First-principles data

Q: What does r2SCAN give for Pt₃MnLa₂Sb₄ (No. 115)?
A: The La 5d partial density of states at the Fermi level per eV per La atom is 0.41, the La 4f partial density of states at the Fermi level per eV per La atom is 0.074, the Mn 3d partial density of states at the Fermi level per eV per Mn atom is 0.45, the Pt 5d partial density of states at the Fermi level per eV per Pt atom is 0.20, the Sb 5s partial density of states at the Fermi level per eV per Sb atom is 0.036 and the Sb 5p partial density of states at the Fermi level per eV per Sb atom is 0.19.

Q: What does HSE06 with spin–orbit coupling give for mobile electrons in ordered BiSbTe₁.₅Se₁.₅ (No. 160)?
A: The 600 K Seebeck coefficient when doped to 1e+20 carriers per cubic centimeter is -79 μV K⁻¹.

Measurements on unstrained In2O3 (Ia-3) find an electronic permittivity of 4.08 (single crystal). Measurements on unstrained In2O3 (cubic, Tl2O3 type, Ia-3) find a refractive index of 2.08 (at 589.3 nm).
Task: estimate the r2SCAN result for cubic In₂O₃ (under biaxial strain of +3% in the (111) plane).
Answer: softest optical mode frequency at q = 0 (negative if unstable) 97.19 cm^-1, direction-averaged optical dielectric constant 4.444 and direction-averaged n(0) 2.108

As measured, LiCl (Fm-3m) has a shear modulus of 19.3 GPa. As measured, LiCl (NaCl structure, Fm-3m) has a Young's modulus of 47.97 GPa (polycrystal, 298 K, Voigt-Reuss-Hill average of single-crystal constants, from single-crystal elastic constants).
Task: estimate the r2SCAN result for LiCl (No. 186).
Answer: G 9 GPa and modulus of elasticity in tension 25 GPa

Task: estimate the r2SCAN+rVV10 result for Ni₂Si (001)/Au (111), coincidence cell 2.
Answer: work per unit area to separate the interface into two free surfaces 2.84 J m-2, minimum distance across the interface d_min 2.41 Å and interfacial contact potential -0.298 eV

Q: What does r2SCAN give for YSeO₃F (No. 11) (remark: elastically unstable)?
A: The C11 is 167 GPa, the C12 is 14.0 GPa, the C13 is 24.5 GPa, the C22 is 180 GPa, the C23 is 34.6 GPa and the C33 is 137 GPa.

Q: What does r2SCAN give for Ru₂NiZrB (No. 123)?
A: The K0 is 233 GPa.

Q: What does r2SCAN give for HfScSb (No. 129)?
A: The G is 41.1 GPa, the modulus of elasticity in tension is 108 GPa, the Poisson's ratio ν is 0.31, the crystallographic density Dx is 8.37 g cm⁻³, the inverse volume compressibility is 92.7 GPa and the elastic anisotropy index Aᵁ is 0.88.